Simulation summary

ordered In$_{0.8}$Ga$_{0.2}$As [R$\bar{3}$m, no. 166] by PBEsol -> unit cell volume (hexagonal axes, 30 atoms) 653.9 Å³, volume per atom 21.80 Å³
UPdSn [P6/mmm, no. 191] by PBEsol -> unit cell volume 119.7 Å³, number of formula units Z 2
Ag$_{2}$Fe$_{2}$Cr$_{3}$O$_{13}$ [C2, no. 5] by r2SCAN+rVV10 -> unit cell volume 510.0 Å³, number of formula units Z 2, volume per atom 12.75 Å³
Pb2BiVO6 [P21/c] by r2SCAN+rVV10 -> unit cell volume 1281 Å³, number of atoms in the cell 80, volume per atom 16.01 Å³